Computed values

Calculations on Ge5Te6 (space group C2/m) with DFT-r2SCAN yield a net magnetic moment of 0.00 μB per formula unit.